Compound & Symmetry & Case & Theory & Result \\
\hline
Li$_{2}$HF & No. 12 & - & DFT (LDA) & average volume per atom 7.8 Å³/atom \\
NbCo$_{2}$Ga/β-Ga$_{2}$O$_{3}$(100) & - & - & DFT (r2SCAN) & areal energy density of the interface 1.70 J m⁻² \\
half-Heusler ScPtBi & - & holes in the valence band & HSE06 + spin-orbit coupling & thermoelectric power at 300 K and a carrier density of 1e+18 cm⁻³ 26 uV/K; thermoelectric power at 300 K and a carrier density of 1e+19 cm⁻³ 135 uV/K; thermoelectric power at 300 K and a carrier density of 1e+20 cm⁻³ 65 uV/K \\
CsFe$_{3}$(SeO$_{3}$)$_{2}$F$_{6}$ & No. 164 & - & r²SCAN+U & rms displacement of O along c at 298 K 0.142 Å; rms vibrational amplitude of oxygen in a direction perpendicular to c at 298 K 0.114 Å; rms displacement of F along c at 298 K 0.167 Å; rms vibrational amplitude of fluorine in a direction perpendicular to c at 298 K 0.133 Å \\
Ni$_{6}$Si$_{2}$B & No. 189 & - & DFT (PBEsol) & heat of formation -0.55 eV per atom \\
AgZnInTe$_{3}$ & No. 8 & - & r²SCAN+rVV10 & calculated E$_{g}$ 0.57 eV \\
vacancy-ordered double perovskite cesium tellurium bromide & - & - & r²SCAN+rVV10 & valence-band separation E$_{v1}$ − E$_{v2}$ 0.47 eV \\
V$_{2}$MoRh$_{9}$ & No. 160 & - & DFT (r2SCAN) & unscreened free-carrier plasma energy ħω_p 4.49 eV; lowest unscreened intraband plasma energy over electric-field directions 4.12 eV; lowest plasmon excitation energy 10.05 eV; plasmonic figure of merit −ε′/ε″ at 633 nm 0.09; solar absorptance of an opaque sample 29 %; light transmittance τ$_{v}$ of a 10 nm layer 5 % \\
WTeSe & No. 12 & - & hybrid DFT (HSE06) & calculated E$_{g}$ 0.00 eV \\
C$_{4}$H$_{14}$CdCl$_{4}$N$_{2}$ & No. 14 & - & r²SCAN+rVV10 & bulk modulus K 25 GPa \\
LaY$_{2}$Zn$_{4}$Si$_{4}$ & No. 71 & - & DFT (r2SCAN) & absorption cross section per unit volume of a small sphere in water from 400 to 700 nm 12 μm²/μm³; absorption cross section per unit volume of a small sphere in water from 700 to 1350 nm 4.5 μm²/μm³ \\
Sc$_{5}$Al$_{2}$As & No. 140 & - & DFT (r2SCAN) & Re ε$_{r}$ at 633 nm wavelength -2.7; absorptive part ε$_{2}$ of the complex permittivity for 633 nm light 16 \\
Nb3S & I-42m & - & DFT (r2SCAN) & mean Bader basin volume V$_{Bader}$ of Nb 16.2 Å³; mean Bader basin volume V$_{Bader}$ of S 16.7 Å³ \\
NaCaAlF$_{6}$ & No. 150 & - & DFT (r2SCAN) & vibrational frequency with the highest IR intensity 571 1/cm; band strength A of the most intense IR absorption 784 km/mol; total intensity of the IR-active modes 2415 km/mol; highest infrared-active longitudinal optical mode frequency 675 1/cm \\
Pt$_{2}$RhGa & No. 69 & - & DFT (r2SCAN) & calculated E$_{g}$^SOC 0.00 eV \\
Bi$_{2}$O$_{2}$Te(112) (I4/mmm)/Ta$_{2}$O$_{5}$(100) (C2/c) stack & - & - & r²SCAN+rVV10 & separation work 0.409 J m⁻²; minimum interfacial distance 2.35 Å; interface dipole -0.613 eV \\